When Ag₂ZnSiTe₃S in #8 is calculated with DFT-r2SCAN, the magnetic moment per formula unit is 0.00 μB.
We ran DFT (LDA) on cubic Mo₄GaSe₈ and found that its magnetic moment per formula unit is 0.00 μB.
We ran r2SCAN+U on Co2V2O7 in P21/c and found that its magnetic moment per formula unit is 0.00 μB.
We ran DFT-r2SCAN on BeGe in #198 and found that its magnetic moment per formula unit is 0.00 μB.